DFT results

According to GGA-PBEsol, Ba$_{4}$Si$_{2}$Te$_{5}$S$_{3}$ in P1, #1 has a conventional cell volume of 475.3 Å³ and a number of formula units Z of 1.